First-principles data

Calculations on CuMnTe₃Y (#63) with r2SCAN+rVV10 yield a volume of 28.2 Å³ per atom. Calculations on Cu₂SiTe₄ (#111) with r2SCAN+rVV10 yield an absorption of a small sphere in water (400 to 700 nm) of 11 μm²/μm³ and an absorption of a small sphere in water (700 to 1350 nm) of 21 μm²/μm³. With HSE06, we obtain for F₈H₂LiPd (#2) a calculated least direct gap of 1.69 eV. Calculations on Fe₄Pd₃Pt (#139) (spins alternating (001) planes) with PBEsol yield a lattice constant a of 3.815 Å, a lattice constant c of 14.52 Å, a density of 11.60 g/cm³ and a mean distance to the nearest neighbour of 2.632 Å. Calculations on S substituting for P (S_P) (6-fold site) in Co₆P₄Ti (#187) (1 in 12) with HSE06 yield a substitution energy of 0.96 eV. Calculations on a film of W(110) on Nb₂C(0001) with r2SCAN+rVV10 yield a work of separation of 5.67 J/m², a work of adhesion (at most twice the metal's surface energy) of 5.67 J/m², a contact angle of 63.3 degrees and a spacing of 2.41 Å. With r2SCAN, we obtain for GaTiV (#129) a colour CIELAB (L*) of 79, a colour CIELAB (a*) of 0.00, a colour CIELAB (b*) of 4 and a colour CIELAB (C*) of 4. With r2SCAN, we obtain for Sr2PtAu3Zn4 (P-4m2) a mean Bader charge (Sr) of 1.46 e, a mean Bader charge (Pt) of -1.04 e, a mean Bader charge (Au) of -1.03 e and a mean Bader charge (Zn) of 0.31 e. With r2SCAN, we obtain for Co₈In (#139) a magnetisation of 1.53 T and a spin polarisation at Fermi level of -48 %. With r2SCAN, we obtain for GaNi₄Si (#26) a resistivity times mean free path along worst axis of 29.7 ×10⁻¹⁶ Ω m². With r2SCAN, we obtain for LaCuSe2 (P21/c) (at 300 K) a median free path (heat carriers) of 22 nm, a median speed (heat carriers) of 2.1 km/s and a median lifetime (heat carriers) of 10 ps. Calculations on Nb3Mo3AlSn (R3) with r2SCAN yield a shear modulus of 94.4 GPa, a Young's modulus of 244 GPa, a Poisson ratio of 0.30, a density of 8.75 g/cm³, a hydrostatic bulk modulus of 199 GPa and a universal anisotropy index of 0.26. Calculations on Mg₄PS₄Sc (#87) with AFQMC on cohesion (against r2SCAN) yield a correction by AFQMC to the cohesive energy of 0.00 eV per atom. Calculations on VF₅ (vanadium(V) fluoride) (#9) (at 1.5 GPa) with r2SCAN+D3(BJ) (remark: doubtful: two programs disagree under rVV10) yield a lattice constant a of 7.235 Å, a lattice constant b of 5.867 Å, a shortest distance from F to its first shell of neighbours of 1.698 Å and a change in volume of -8.428 %. Calculations on a (010) slab of CoFePt₂ (#8) (6.7 Å film) with HSE06 (remark: doubtful: it includes the strain energy of another functional's geometry) yield a surface energy of 1.93 J/m². Calculations on AuCs₇ORb₂ (#63) (wavelength: 633, thickness: 10) with r2SCAN yield a least plasma energy over polarisations of 1.56 eV, a ratio of the second-greatest to the greatest of the three principal plasma energies of 0.93, a width of the clear window above the lowest plasmon of 0.00 eV, a reflectance at 633 nm of 32 %, a plasmonic quality −ε1/ε2 at 633 nm of 0.54 and a lightness L* of 50.